wurtzite zinc telluride / DFT-PBEsol / volume of the conventional unit cell (Z = 2): 111.0 Å³ / volume per atom: 27.74 Å³
Ca5Sn2Sb6 (space group #55) / r²SCAN+rVV10 / volume of the conventional unit cell (Z = 2): 791.7 Å³
Ti2CuSb3 (space group #115) / r²SCAN+rVV10 / volume of the conventional unit cell: 117.1 Å³ / number of atoms in the cell: 6
Ba6ZnAl9 (space group #156) / DFT-r2SCAN / volume of the conventional unit cell: 469.1 Å³ / number of formula units Z: 1
zinc selenide (space group #160) / DFT-r2SCAN / volume of the conventional unit cell (hexagonal axes, 24 atoms): 545.8 Å³
Yb3InC (space group #221) / DFT-r2SCAN (remark: doubtful: two programs disagree under PBEsol) / volume of the conventional unit cell: 123.3 Å³ / number of formula units Z: 1
HfPt7 (space group #225) / MACE-MPA-0 (machine-learned potential) / volume of the conventional unit cell (32 atoms): 516.4 Å³
zinc-blende CdSe (space group F-43m) / PET-OMAD-S (machine-learned potential) / volume of the conventional unit cell (8 atoms): 225.2 Å³
Ni3Ga2GeO8 (space group #198) / r²SCAN+U / volume of the conventional unit cell: 562.8 Å³ / number of atoms in the cell: 56 / volume per atom: 10.05 Å³
potassium trifluorostannate(II) (space group #221) / SevenNet-l3i5 (machine-learned potential) / volume of the conventional unit cell (Z = 1): 104.3 Å³
Fe6Si6H (space group #4) / DFT-r2SCAN / volume of the conventional unit cell (26 atoms): 265.2 Å³
Ba2CuO2F2 (space group #139) / DFT-r2SCAN / volume of the conventional unit cell: 223.6 Å³ / number of atoms in the cell: 14 / volume per atom: 15.97 Å³
CsKAu2F8 (space group #44) / DFT-HSE06 / volume of the conventional unit cell: 456.0 Å³ / number of formula units Z: 2
Rb6H4IBr (space group #12) / DFT-HSE06 / volume of the conventional unit cell (Z = 2): 813.1 Å³
TiNbSi4 (space group #22) / DFT (LDA) / volume of the conventional unit cell: 333.7 Å³ / number of atoms in the cell: 24
YTiP (space group #129) / DFT-r2SCAN / volume of the conventional unit cell (Z = 2): 113.6 Å³ / volume per atom: 18.94 Å³